When trigonal TiHf₃SSe₇ (P3m1, no. 156) is calculated with LDA, the computed band gap is 0.00 eV. When rhombohedral YNi₄GaAl₂ (R3̄m, no. 166) is calculated with MACE-MPA-0 (machine-learned potential) (remark: without LO-TO splitting), the highest zone-center phonon frequency is 303 cm⁻¹. We ran r2SCAN on orthorhombic Y₃AgAl (Cmcm, no. 63) and found that its nearest neighbours (Y–Al) is 3.12 Å and its nearest neighbours (Y–Ag) is 3.14 Å. When Fe2VSe4 (C2/m) is calculated with r²SCAN+rVV10, the volume is 19.1 Å³ per atom. We ran HSE03 on Sc2AsSb (P4/mmm) (remark: doubtful: it includes the strain energy of another functional's geometry) and found that its energy relative to the P63/mmc structure is 60.36 meV/atom. When trigonal CsFe(SO₄)₂ (P3̄, no. 147) is calculated with r²SCAN+U, the energy above hull is 0.0 meV/atom and the density is 3.43 g/cm³. When HfSi on Ge(001) is calculated with r2SCAN, the interface energy is 1.23 J/m². We ran r²SCAN + spin-orbit coupling on p-type carriers in NaCl-type SnSe (remark: The undoped crystal's own electrons and holes change the coefficient by 10 μV/K or more up to 10¹⁸ per cm³ at 300 K, up to 10¹⁹ at 600 K and up to 10²⁰ at 900 K, and the second set's often at heavier doping and lower temperature too. Those values, of which some even have their sign reversed, hang on the gap, and on giving electrons and holes the same relaxation time. r2SCAN usually makes a gap too narrow. HSE06 gives these bands a gap of 0.20 eV) and found that its Seebeck coefficient at 900 K (doping 1e+18 per cm³) is -6 μV/K, its Seebeck coefficient at 900 K (doping 1e+19 per cm³) is 20 μV/K, its Seebeck coefficient at 900 K (doping 1e+20 per cm³) is 163 μV/K and its Seebeck coefficient at 900 K (doping 1e+21 per cm³) is 103 μV/K.